Crystal & Space group & Case & Theory & Remark & Result \\
\hline
Y3Ga5O12 & Ia-3d & Ga on Y's site & r2SCAN with HSE06 band edges & further charges may be stable & zero-phonon line for electron capture in charge state +1 4.18 eV; Franck–Condon relaxation energy on electron trapping by the +1 charge state 1.13 eV; mean energy of the phonons coupled to electron capture by a center of charge +1 54 meV; HR factor S, lower limit (e⁻ capture, charge state +1) 21.0; classical electron capture barrier ΔE$_b$ (initial charge +1) 2.05 eV; E$_{em}$ (radiative e⁻ capture, initial charge +1) 3.05 eV \\
Al$_4$CO$_4$ & Cmc2$_1$, #36 & C-on-O antisite, 4a site at (0, 0.2, 0.84) & r2SCAN with HSE06 band edges & - & zero-phonon line for electron capture in charge state 0 2.83 eV; Franck–Condon relaxation energy on electron trapping by the 0 charge state 3.05 eV; mean energy of the phonons coupled to electron capture by a center of charge 0 46 meV; HR factor S, lower limit (e⁻ capture, charge state 0) 66.4; classical electron capture barrier ΔE$_b$ (initial charge 0) 0.00 eV \\
MgP$_2$ & P4$_3$2$_1$2, #96 & Se substitutional on P, Wyck. 8b, frac. coords. 0.02 0.02 0.63 & r2SCAN with HSE06 band edges & - & zero-phonon line for hole capture in charge state 0 1.44 eV; E$_{rel}$ (h⁺ capture at q = 0) 0.71 eV; ⟨ħω⟩ (h⁺ capture, initial q = 0) 23 meV; lower bound on the electron–phonon coupling strength (Huang–Rhys S) for hole capture at defect charge 0 31.1; ΔE$_b$ (classical, nonradiative hole capture, q = 0) 0.19 eV; emission peak energy for radiative hole capture in charge state 0 0.73 eV \\
Si$_2$(CN$_2$)N$_2$ & Aea2, #41 & B substitutional on C & HSE06 & further charges may be stable & zero-phonon line for electron capture in charge state 0 4.15 eV; Franck–Condon relaxation energy on electron trapping by the 0 charge state 0.68 eV; mean energy of the phonons coupled to electron capture by a center of charge 0 106 meV; HR factor S, lower limit (e⁻ capture, charge state 0) 6.4; classical electron capture barrier ΔE$_b$ (initial charge 0) 4.37 eV; E$_{em}$ (radiative e⁻ capture, initial charge 0) 3.46 eV \\
Ba$_2$OSe & Pmn2$_1$, #31 & O monovacancy & r2SCAN+rVV10 with HSE06 band edges & further charges may be stable & zero-phonon line for electron capture in charge state +2 1.66 eV; Franck–Condon relaxation energy on electron trapping by the +2 charge state 0.54 eV; mean energy of the phonons coupled to electron capture by a center of charge +2 21 meV; HR factor S, lower limit (e⁻ capture, charge state +2) 26.4; E$_{em}$ (radiative e⁻ capture, initial charge +2) 1.12 eV \\
IrSbTe & P213 & N on Te's site & r2SCAN with HSE06 band edges & further charges may be stable & zero-phonon line for electron capture in charge state 0 0.67 eV; Franck–Condon relaxation energy on electron trapping by the 0 charge state 0.52 eV; mean energy of the phonons coupled to electron capture by a center of charge 0 23 meV; HR factor S, lower limit (e⁻ capture, charge state 0) 22.2; classical electron capture barrier ΔE$_b$ (initial charge 0) 0.01 eV \\
SiP2O7 & P63/m & N on O's site, site 2c at 1/3 2/3 0.25 & r2SCAN with HSE06 band edges & - & zero-phonon line for electron capture in charge state 0 5.64 eV; Franck–Condon relaxation energy on electron trapping by the 0 charge state 1.52 eV; mean energy of the phonons coupled to electron capture by a center of charge 0 104 meV; classical electron capture barrier ΔE$_b$ (initial charge 0) 2.77 eV; E$_{em}$ (radiative e⁻ capture, initial charge 0) 4.11 eV; emission FWHM at 300 K for electron capture in charge state 0 0.95 eV \\
BaGeF$_6$ & R$\bar{3}$m, #166 & O substitutional on F & r2SCAN with HSE06 band edges & - & zero-phonon line for hole capture in charge state -1 4.30 eV; E$_{rel}$ (h⁺ capture at q = -1) 1.85 eV; ⟨ħω⟩ (h⁺ capture, initial q = -1) 49 meV; lower bound on the electron–phonon coupling strength (Huang–Rhys S) for hole capture at defect charge -1 37.6; ΔE$_b$ (classical, nonradiative hole capture, q = -1) 0.81 eV; emission peak energy for radiative hole capture in charge state -1 2.45 eV \\
Zr(PO$_4$)F & C2/c, #15 & Ta substitutional on Zr & r2SCAN with HSE06 band edges & - & zero-phonon line for hole capture in charge state 0 4.57 eV; E$_{rel}$ (h⁺ capture at q = 0) 1.21 eV; ⟨ħω⟩ (h⁺ capture, initial q = 0) 104 meV; lower bound on the electron–phonon coupling strength (Huang–Rhys S) for hole capture at defect charge 0 11.6; ΔE$_b$ (classical, nonradiative hole capture, q = 0) 2.33 eV; emission peak energy for radiative hole capture in charge state 0 3.36 eV \\
perovskite SrHfS3 & Pnma & Eu on Sr's site & r2SCAN with HSE06 band edges & - & zero-phonon line for electron capture in charge state +1 1.37 eV; Franck–Condon relaxation energy on electron trapping by the +1 charge state 0.26 eV; mean energy of the phonons coupled to electron capture by a center of charge +1 29 meV; HR factor S, lower limit (e⁻ capture, charge state +1) 8.9; classical electron capture barrier ΔE$_b$ (initial charge +1) 1.23 eV; E$_{em}$ (radiative e⁻ capture, initial charge +1) 1.12 eV \\
monoclinic BaSi$_2$O$_5$ & - & C substitutional on O, 8f site at (0.24, 0.44, 0.78) & r2SCAN with HSE06 band edges & - & zero-phonon line for electron capture in charge state +1 3.31 eV; classical electron capture barrier ΔE$_b$ (initial charge +1) 0.00 eV \\
ceria (CeO2) & Fm-3m & interstitial Mo & HSE06 & - & zero-phonon line for hole capture in charge state +3 1.85 eV; E$_{rel}$ (h⁺ capture at q = +3) 0.59 eV; ⟨ħω⟩ (h⁺ capture, initial q = +3) 56 meV; lower bound on the electron–phonon coupling strength (Huang–Rhys S) for hole capture at defect charge +3 10.6; ΔE$_b$ (classical, nonradiative hole capture, q = +3) 0.67 eV; emission peak energy for radiative hole capture in charge state +3 1.26 eV \\
La2Zr2O7 & C2/m & Cl on O's site, site 2c at 0 0 0.5 & r2SCAN with HSE06 band edges & - & zero-phonon line for hole capture in charge state 0 4.73 eV; E$_{rel}$ (h⁺ capture at q = 0) 1.17 eV; ⟨ħω⟩ (h⁺ capture, initial q = 0) 45 meV; lower bound on the electron–phonon coupling strength (Huang–Rhys S) for hole capture at defect charge 0 26.1; ΔE$_b$ (classical, nonradiative hole capture, q = 0) 2.69 eV; emission peak energy for radiative hole capture in charge state 0 3.56 eV \\
Mg2SiO4 & P-3m1 & Sm on Mg's site, site 1a at 0 0 0 & r2SCAN with HSE06 band edges & further charges may be stable & zero-phonon line for hole capture in charge state 0 5.75 eV; E$_{rel}$ (h⁺ capture at q = 0) 0.71 eV; ⟨ħω⟩ (h⁺ capture, initial q = 0) 92 meV; lower bound on the electron–phonon coupling strength (Huang–Rhys S) for hole capture at defect charge 0 7.8; ΔE$_b$ (classical, nonradiative hole capture, q = 0) 8.89 eV; emission peak energy for radiative hole capture in charge state 0 5.04 eV \\
β-CaB$_4$O$_7$ & - & Be substitutional on B, Wyck. 4b, frac. coords. 0.25 0.82 0.02 & r2SCAN with HSE06 band edges & further charges may be stable & zero-phonon line for electron capture in charge state 0 6.82 eV; Franck–Condon relaxation energy on electron trapping by the 0 charge state 1.55 eV; mean energy of the phonons coupled to electron capture by a center of charge 0 99 meV; HR factor S, lower limit (e⁻ capture, charge state 0) 15.7; classical electron capture barrier ΔE$_b$ (initial charge 0) 4.50 eV; E$_{em}$ (radiative e⁻ capture, initial charge 0) 5.27 eV \\
cubic SrTiO$_3$ & - & H interstitial & DD-RSH-CAM & The perfect crystal gains by a distortion that a defect or a carrier set off in another calculation, so it is probably unstable at 0 K, and these numbers are for the undistorted form & zero-phonon line for hole capture in charge state 0 3.80 eV; E$_{rel}$ (h⁺ capture at q = 0) 0.79 eV; ⟨ħω⟩ (h⁺ capture, initial q = 0) 97 meV; lower bound on the electron–phonon coupling strength (Huang–Rhys S) for hole capture at defect charge 0 8.2; emission peak energy for radiative hole capture in charge state 0 3.00 eV \\
C$_2$H$_{10}$As$_2$N$_2$O$_4$ & C2/c, #15 & F substitutional on O, 8f site at (0.16, 0.5, 0.52) & r2SCAN+rVV10 with HSE06 band edges & - & zero-phonon line for hole capture in charge state 0 2.39 eV; E$_{rel}$ (h⁺ capture at q = 0) 1.85 eV; ⟨ħω⟩ (h⁺ capture, initial q = 0) 53 meV; lower bound on the electron–phonon coupling strength (Huang–Rhys S) for hole capture at defect charge 0 34.9; ΔE$_b$ (classical, nonradiative hole capture, q = 0) 0.04 eV \\
Sr$_2$GaNbO$_6$ & I4/m, #87 & Fe substitutional on Nb & r2SCAN with HSE06 band edges & further charges may be stable & zero-phonon line for electron capture in charge state -1 2.77 eV; Franck–Condon relaxation energy on electron trapping by the -1 charge state 1.11 eV; mean energy of the phonons coupled to electron capture by a center of charge -1 75 meV; HR factor S, lower limit (e⁻ capture, charge state -1) 14.9; classical electron capture barrier ΔE$_b$ (initial charge -1) 0.62 eV; E$_{em}$ (radiative e⁻ capture, initial charge -1) 1.66 eV \\
TiO(SO$_4$) & Pnma, #62 & O monovacancy, 4a site at (0, 0, 0) & r2SCAN with HSE06 band edges & further charges may be stable; The perfect crystal gains by a distortion that a defect or a carrier set off in another calculation, so it is probably unstable at 0 K, and these numbers are for the undistorted form & zero-phonon line for hole capture in charge state +1 2.61 eV; E$_{rel}$ (h⁺ capture at q = +1) 1.08 eV; ⟨ħω⟩ (h⁺ capture, initial q = +1) 109 meV; lower bound on the electron–phonon coupling strength (Huang–Rhys S) for hole capture at defect charge +1 9.8; ΔE$_b$ (classical, nonradiative hole capture, q = +1) 0.55 eV; emission peak energy for radiative hole capture in charge state +1 1.54 eV \\
MgSeO$_3$ & Pnma, #62 & C substitutional on O, 8d site (0.18, 0.08, 0.36) & r2SCAN with HSE06 band edges & - & zero-phonon line for hole capture in charge state -2 2.89 eV; E$_{rel}$ (h⁺ capture at q = -2) 1.28 eV; ⟨ħω⟩ (h⁺ capture, initial q = -2) 33 meV; lower bound on the electron–phonon coupling strength (Huang–Rhys S) for hole capture at defect charge -2 39.0; ΔE$_b$ (classical, nonradiative hole capture, q = -2) 0.50 eV; emission peak energy for radiative hole capture in charge state -2 1.61 eV \\
Ag6W3O8(TeO3)4 & C2/c & Sb on Te's site, site 8f at 0.23 0.37 0.65 & r2SCAN with HSE06 band edges & further charges may be stable & zero-phonon line for electron capture in charge state 0 2.97 eV; Franck–Condon relaxation energy on electron trapping by the 0 charge state 0.70 eV; mean energy of the phonons coupled to electron capture by a center of charge 0 58 meV; classical electron capture barrier ΔE$_b$ (initial charge 0) 1.83 eV; E$_{em}$ (radiative e⁻ capture, initial charge 0) 2.27 eV; emission FWHM at 300 K for electron capture in charge state 0 0.53 eV \\
rhombohedral BiI$_3$ & - & Cu interstitial & r2SCAN+rVV10 with HSE06 band edges & further charges may be stable & zero-phonon line for hole capture in charge state -1 1.99 eV; E$_{rel}$ (h⁺ capture at q = -1) 0.65 eV; ⟨ħω⟩ (h⁺ capture, initial q = -1) 10 meV; lower bound on the electron–phonon coupling strength (Huang–Rhys S) for hole capture at defect charge -1 64.4; ΔE$_b$ (classical, nonradiative hole capture, q = -1) 0.69 eV; emission peak energy for radiative hole capture in charge state -1 1.34 eV \\
wurtzite AlN & P6$_3$mc, #186 & Co substitutional on Al & HSE06 & - & zero-phonon line for electron capture in charge state 0 3.57 eV; Franck–Condon relaxation energy on electron trapping by the 0 charge state 0.65 eV; mean energy of the phonons coupled to electron capture by a center of charge 0 90 meV; HR factor S, lower limit (e⁻ capture, charge state 0) 7.2; classical electron capture barrier ΔE$_b$ (initial charge 0) 3.27 eV; E$_{em}$ (radiative e⁻ capture, initial charge 0) 2.92 eV \\
NaLi$_3$SiO$_4$ & I4$_1$/a, #88 & Tm substitutional on Na & r2SCAN with HSE06 band edges & further charges may be stable & zero-phonon line for hole capture in charge state +1 5.16 eV; E$_{rel}$ (h⁺ capture at q = +1) 1.46 eV; ⟨ħω⟩ (h⁺ capture, initial q = +1) 51 meV; lower bound on the electron–phonon coupling strength (Huang–Rhys S) for hole capture at defect charge +1 29.0; ΔE$_b$ (classical, nonradiative hole capture, q = +1) 2.33 eV; emission peak energy for radiative hole capture in charge state +1 3.69 eV \\